[DFT-HSE06] AgFeP2O7 (P2_1/c): largest magnitude of the magnetisation integrated over one Fe-centred atomic sphere = 4.09 μ_B
[DFT-HSE06] CrTa2F12 (P-1): largest magnitude of the magnetisation integrated over one Cr-centred atomic sphere = 3.17 μ_B
[DFT-HSE06] Li6RuN4 (P42/nmc): largest magnitude of the magnetisation integrated over one Ru-centred atomic sphere = 0.83 μ_B, largest magnitude of the magnetisation integrated over one N-centred atomic sphere = 0.13 μ_B
[DFT-HSE06] CsCuBrF2 (Cmcm): largest magnitude of the magnetisation integrated over one Cu-centred atomic sphere = 0.72 μ_B
[DFT-HSE06] C30H26Cu3N4O10 (P-1): largest magnitude of the magnetisation integrated over one Cu-centred atomic sphere = 0.74 μ_B
[DFT-HSE06] C12H12Br2Cl2CuN2 (P-1): largest magnitude of the magnetisation integrated over one Cu-centred atomic sphere = 0.61 μ_B
[DFT-HSE06] Ta3Te2Se4 (P3m1): largest magnitude of the magnetisation integrated over one Ta-centred atomic sphere = 0.44 μ_B
[DFT-HSE06] SnP3O9 (P-6c2): largest magnitude of the magnetisation integrated over one Sn-centred atomic sphere = 0.22 μ_B
[DFT-HSE06] Ni5ZrO4(BO3)2 (Pmc21): largest magnitude of the magnetisation integrated over one Ni-centred atomic sphere = 1.69 μ_B, largest magnitude of the magnetisation integrated over one O-centred atomic sphere = 0.12 μ_B
[DFT-HSE06] TiNbO4 (I4_1md): largest magnitude of the magnetisation integrated over one Ti-centred atomic sphere = 0.66 μ_B
[DFT-HSE06] CaCoO3 (C2/c): largest magnitude of the magnetisation integrated over one Co-centred atomic sphere = 2.40 μ_B, largest magnitude of the magnetisation integrated over one O-centred atomic sphere = 0.15 μ_B
[DFT-HSE06] Na6VBr8 (Fm-3m): largest magnitude of the magnetisation integrated over one V-centred atomic sphere = 2.62 μ_B